r2SCAN gives Ta$_2$C (Pnma) a theoretical energy band gap of 0.00 eV. As measured, Ta2C (hexagonal L'3 type, P63/mmc) has a band gap of 0 eV (a metal, no gap). r2SCAN+U gives Sr$_2$MnO$_3$Cl (P4/nmm) a Mn local moment of 3.35 Bohr magnetons. r2SCAN gives Pt$_3$InO$_6$ (Cmmm) an electronic DOS at the Fermi energy of 0.27 per eV per atom. HSE06 predicts that Hf$_2$InC (R3m) has a formation energy from the elements of -0.80 eV atom⁻¹. r2SCAN gives substitutional Li on the vanadium site in V$_2$GaC (P6$_3$/mmc) (substitution level 1/16) a N(E) within ~0.4 eV of E$_F$ of 0.533 states/eV per atom. r2SCAN+rVV10 predicts that PtBi3 (Im-3) has a formation energy from the elements of -0.15 eV atom⁻¹. r2SCAN gives Mg(HSeO3)2 (P21/c) an electron Fröhlich coupling constant of 3.50, an electron-polaron binding energy E$_b$ of 259 meV, an electron polaron effective mass of 4.4 m_e, a hole polaron coupling constant (Froehlich alpha) of 7.22 and an averaged LO-phonon energy E$_{LO}$ of 70 meV. r2SCAN gives GePN$_3$ (P2$_1$) (remark: signs depend on the cell's orientation) a piezoelectric polarisation per unit strain, e$_{14}$ of 0.06 C m⁻², a piezoelectric polarisation per unit strain, e$_{16}$ of -0.04 C m⁻², a piezoelectric polarisation per unit strain, e$_{21}$ of -0.17 C m⁻², a piezoelectric polarisation per unit strain, e$_{22}$ of -0.05 C m⁻², a piezoelectric polarisation per unit strain, e$_{23}$ of 0.28 C m⁻² and a piezoelectric polarisation per unit strain, e$_{25}$ of -0.04 C m⁻². r2SCAN+rVV10 gives C14H12CdN8S2 (P-1) an energy above the hull (EAH) of 273 meV atom⁻¹, a cohesive energy per atom of 4.86 eV atom⁻¹ and a crystal density of 1.85 g cm⁻³. r2SCAN gives La$_3$Pd$_2$In$_3$ (C2/m) an interband part of Im ε(ω) at a photon energy of 0.5 eV of 83, an interband part of Im ε(ω) at a photon energy of 0.75 eV of 48, an interband part of Im ε(ω) at a photon energy of 1 eV of 32, an interband part of Im ε(ω) at a photon energy of 1.25 eV of 27, an interband part of Im ε(ω) at a photon energy of 1.5 eV of 24 and an interband part of Im ε(ω) at a photon energy of 2 eV of 19. r2SCAN+rVV10 shifted to the HSE06 gap gives CsMg$_4$P$_3$ (P4/mmm) a real part of the refractive index at 589 nm with the electric field perpendicular to c of 2.73 and a real part of the refractive index for E ∥ c at 589 nm of 2.69. r2SCAN with HSE06 band edges predicts that F on O's site in Ruddlesden–Popper Sr3Ti2O7 (I4/mmm) (site 4e at 0 0 0.31) has a transition level ε(+/0) measured from the VBM of 3.44 eV and a transition level ε(+/0) measured down from the CBM of 0.00 eV. rVV10 predicts that FeV2TeS5 (Cm) has a formation energy from the elements of -0.62 eV atom⁻¹. r2SCAN gives a (0001)-oriented C40 NbSi$_2$ surface (13.1 Å thick film) an average nearest-neighbour interatomic distance of 2.569 angstrom, a slab thickness d between the centres of the outermost atoms of 11.02 angstrom and a shortest interatomic distance of 2.545 angstrom. r2SCAN gives matlockite-type BaClF an rms displacement of Ba along c at 298 K of 0.104 angstrom, a 298 K rms displacement ⟨u_⊥c²⟩^(1/2) of barium atoms of 0.095 angstrom, an rms displacement of Cl along c at 298 K of 0.121 angstrom, a 298 K rms displacement ⟨u_⊥c²⟩^(1/2) of chlorine atoms of 0.124 angstrom, an rms displacement of F along c at 298 K of 0.117 angstrom and a 298 K rms displacement ⟨u_⊥c²⟩^(1/2) of fluorine atoms of 0.113 angstrom. HSE06 + SOC predicts that holes in LiCa2C3H (P4/mbm) has a Seebeck coefficient at 600 K and a carrier concentration of 1e+18 cm⁻³ of 481 μV/K, a Seebeck coefficient at 600 K and a carrier concentration of 1e+19 cm⁻³ of 286 μV/K and a Seebeck coefficient at 600 K and a carrier concentration of 1e+20 cm⁻³ of 120 μV/K.